{"compound": "rhombohedral Sr3Ta2O8", "space_group": "R-3m", "method": "MPB, on r2SCAN with the gap of HSE06", "shortest wavelength at which a waveguide's dispersion is anomalous [nm]": 593}